Q: What does r2SCAN give for NaTbO2 in I41/amd?
A: The cell volume (16 atoms) is 220.2 Å³.